| Formula | Symmetry | Method | Unit-cell volume [Å³] | Number of atoms in the cell | Volume per atom [Å³] |
|---|---|---|---|---|---|
| BiS3Si | P-31m | r2SCAN+D3(BJ) | 244.1 | 10 | 24.41 |